According to BEEF-vdW, WRu2Pt (P4/mmm) has a cell volume V (Z = 1) of 59.06 Å³ and a volume per atom of 14.77 Å³.